First-principles data

formula, space group, system, method, result, expt.
La2Te3, Pnma, -, r2SCAN+rVV10, energy above the convex hull 0.0 meV per atom; cohesive energy per atom 5.08 eV/atom; calculated density 6.42 g/cc; formation energy per atom including spin-orbit coupling -1.879 eV/atom, "La2Te3 (I-43d): cohesive energy = 4.76 eV per atom (heats of formation), formation enthalpy = -784.9 kJ/mol; La2Te3 (Th3P4-defect structure, I-43d): density = 6.6 g/cm³"
Sc3O2S2, "R-3m, rhombohedral", -, isotropic Eliashberg theory in PBEsol, superconducting transition temperature from isotropic Eliashberg theory 20.7 K, -
intermetallic Sr2Pt3Al9, "C2/c, monoclinic", -, r²SCAN, principal component of the electric field gradient at the strontium site 0.39 ×10²¹ V/m²; asymmetry parameter of the electric field gradient at Sr 0.95; Sr quadrupolar coupling constant CQ (absolute value) 2.90 MHz; highest ν_NQR(Sr) 0.446 MHz, -
gallium aluminum phosphide (Ga3AlP4), "P-43m, cubic", electron carriers, r2SCAN with spin–orbit coupling, largest ratio of power factor to scattering time at 600 K with a thermopower of at least 100 μV/K in magnitude 49 ×10¹⁰ W/(m K² s), -